Calculated properties

monoclinic BiCoAsO6 (space group C2, no. 5) was studied in r²SCAN, where its cell volume (18 atoms) equals 207.0 Å³.
trigonal TaHfCN (space group P3m1, no. 156) was studied in PBEsol, where its cell volume V (4 atoms) equals 46.18 Å³ and its volume per atom equals 11.54 Å³.
AlThF7 (space group P21) was studied in r²SCAN, where its unit-cell volume equals 252.4 Å³, its number of formula units Z equals 2 and its volume per atom equals 14.02 Å³.
Within revTPSS, orthorhombic CsYHgSe3 (space group Cmcm, no. 63) is found to have a conventional cell volume (Z = 4) of 758.9 Å³.
Pt3Sn2 (space group Ibam) was studied in r²SCAN, where its volume of the unit cell equals 379.8 Å³ and its number of atoms in the cell equals 20.
Within r2SCAN+rVV10, LiNbNi2Bi2 (space group I-42d) is found to have a volume of the unit cell (Z = 4) of 441.4 Å³.
Within r2SCAN+rVV10, orthorhombic Y3TaO7 (space group C2221, no. 20) is found to have a unit cell volume of 579.0 Å³ and a number of atoms in the cell of 44.
Within r²SCAN, Ba2YGaTe5 (space group Ima2) is found to have a volume of the conventional unit cell of 1417 Å³, a number of formula units Z of 4 and a volume per atom of 39.37 Å³.
rhombohedral CsICl2 (space group R-3m, no. 166) was studied in SevenNet-0 (machine-learned potential) (remark: doubtful: it relaxed to a cell whose proportions differ from the given one's by over 8%), where its unit cell volume (hexagonal axes) equals 464.0 Å³ and its number of atoms in the cell equals 12.
CoNiS3 (space group R-3) was studied in PBEsol, where its unit cell volume (hexagonal axes, Z = 6) equals 415.8 Å³ and its volume per atom equals 13.86 Å³.
Within PBE, rhombohedral CaTaN2 (space group R-3m, no. 166) is found to have a unit cell volume (hexagonal axes) of 146.0 Å³ and a number of atoms in the cell of 12.
Within r²SCAN, monoclinic KNbAs2O8 (space group P21/c, no. 14) is found to have a cell volume (Z = 4) of 782.4 Å³.